First-principles data

| crystal | symmetry | functional | remark | net moment [μB per formula unit] |
|---|---|---|---|---|
| cobalt pyroarsenate | Cm | r2SCAN+U | - | 0.00 |
| Heusler Ni$_2$MnIn | - | GGA-PBEsol | - | 4.14 |
| Na$_4$Zn$_3$Sb$_2$O$_{10}$ | Cm | r²SCAN | - | 0.00 |
| cobaltite (cobalt sulfarsenide) | - | r²SCAN | - | 0.00 |
| SrScHO$_2$ | P4/mmm | r²SCAN | - | 0.00 |
| KNa$_5$O$_3$ | P3m1 | GGA-PBE | - | 0.00 |
| RbOs$_2$O$_6$ β-pyrochlore | - | PBE0 | - | 0.13 |
| ZrTi2Nb | P4/mmm | r²SCAN | - | 0.00 |
| ZnBeSe$_2$ | P$\bar{4}$m2 | r2SCAN+rVV10 | - | 0.00 |
| MnCoF$_6$ | R$\bar{3}$ | GGA-PBEsol | not the ground state | 6.0 |
| Na$_{12}$Co$_4$NbO$_4$(CO$_3$)$_4$(PO$_4$)$_3$ | P1 | r2SCAN+U | - | 0.00 |